{"compound": "monoclinic YPdCu", "space_group": "C2/m", "method": "r²SCAN", "average volume of yttrium atoms by Bader partitioning [Å^3]": 15.5, "average volume of palladium atoms by Bader partitioning [Å^3]": 23.3, "average volume of copper atoms by Bader partitioning [Å^3]": 17.1}
{"compound": "(010) orthorhombic lead zirconate surface", "space_group": "Amm2", "system": "outermost layer O, subsurface PbZrO, from the bulk band edges", "method": "r²SCAN", "surface ionization potential (IP) [eV]": 4.3}